DFT results

Formula; Symmetry; System; Method; E_surf [J/m^2]
orthorhombic BiInTe; No. 62; (001) face; r²SCAN; 0.3
double perovskite Ca2CoO6Te; -; (010) face, O termination above O; r²SCAN+U; 1.3